Calculations on Br6Cs2K3Na (space group C2/m, #12) with r2SCAN+rVV10 yield a Cs 5p PDOS per atom integrated over occupied states of 6.0, a centroid of the occupied Cs 5p PDOS (E_VBM = 0) of -6.26 eV, a K 3p PDOS per atom integrated over occupied states of 6.0, a centroid of the occupied K 3p PDOS (E_VBM = 0) of -11.59 eV, a Br 4p PDOS per atom integrated over occupied states of 5.8 and a centroid of the occupied Br 4p PDOS (E_VBM = 0) of -0.51 eV.
Calculations on Ga2Ni3Pt2 (space group C2/m, #12) with r2SCAN yield a Ga 4p PDOS per atom integrated over occupied states of 2.3 and a band center ε_4p − EF of occupied Ga states of -4.70 eV.
Calculations on CsF2ITl2 (space group P21/m, #11) with r2SCAN+rVV10 yield a Cs 5p PDOS per atom integrated over occupied states of 5.9, a centroid of the occupied Cs 5p PDOS (E_VBM = 0) of -6.81 eV, a Tl 6s PDOS per atom integrated over occupied states of 1.8, a centroid of the occupied Tl 6s PDOS (E_VBM = 0) of -3.26 eV, a Tl 6p PDOS per atom integrated over occupied states of 0.7 and a centroid of the occupied Tl 6p PDOS (E_VBM = 0) of -2.76 eV.
With r2SCAN, we obtain for AcB2Ru2 (space group Fddd, #70) an Ac 6d PDOS per atom integrated over occupied states of 1.9, a band center ε_6d − EF of occupied Ac states of -3.11 eV, an Ac 5f PDOS per atom integrated over occupied states of 0.5, a band center ε_5f − EF of occupied Ac states of -2.86 eV, a Ru 4d PDOS per atom integrated over occupied states of 7.2 and a band center ε_4d − EF of occupied Ru states of -2.43 eV.
Calculations on C13H18ClNO2S (space group P-1, #2) with r2SCAN+rVV10 yield a C 2p PDOS per atom integrated over occupied states of 2.9, a centroid of the occupied C 2p PDOS (E_VBM = 0) of -4.19 eV, a H 1s PDOS per atom integrated over occupied states of 0.7, a centroid of the occupied H 1s PDOS (E_VBM = 0) of -4.73 eV, an O 2p PDOS per atom integrated over occupied states of 4.8 and a centroid of the occupied O 2p PDOS (E_VBM = 0) of -3.17 eV.
With r2SCAN, we obtain for BiNaO8TeW (space group I-4, #82) a Bi 6s PDOS per atom integrated over occupied states of 1.8, a centroid of the occupied Bi 6s PDOS (E_VBM = 0) of -7.53 eV, a Bi 6p PDOS per atom integrated over occupied states of 1.1, a centroid of the occupied Bi 6p PDOS (E_VBM = 0) of -3.93 eV, a W 5d PDOS per atom integrated over occupied states of 3.1 and a centroid of the occupied W 5d PDOS (E_VBM = 0) of -3.73 eV.
With r2SCAN, we obtain for Cu2Pd5Th (space group I4/mmm, #139) a Th 6d PDOS per atom integrated over occupied states of 2.7, a band center ε_6d − EF of occupied Th states of -3.77 eV, a Th 5f PDOS per atom integrated over occupied states of 0.7, a band center ε_5f − EF of occupied Th states of -3.08 eV, a Pd 4d PDOS per atom integrated over occupied states of 9.3 and a band center ε_4d − EF of occupied Pd states of -3.45 eV.
Calculations on GaLuSe2 (space group R-3m, #166) with r2SCAN+rVV10 yield a Lu 5d PDOS per atom integrated over occupied states of 1.9, a Lu 4f PDOS per atom integrated over occupied states of 14, a centroid of the occupied Lu 4f PDOS (E_VBM = 0) of -5.88 eV, a Ga 4s PDOS per atom integrated over occupied states of 1.9, a centroid of the occupied Ga 4s PDOS (E_VBM = 0) of -4.64 eV and a Ga 4p PDOS per atom integrated over occupied states of 1.0.